{"formula": "Ag1 Cu3 Ga4 Se8", "sg": "P1, #1", "xc": "HSE06 with spin-orbit coupling where it matters, averaged at 300 K, over all directions", "average hole effective mass (HSE06) [mₑ]": 0.60}
{"formula": "Cd2 S1 Te1", "sg": "R3m, #160", "case": "carriers: both", "xc": "HSE06 with spin-orbit coupling where it matters, averaged at 300 K, over all directions", "average hole effective mass (HSE06) [mₑ]": 0.31}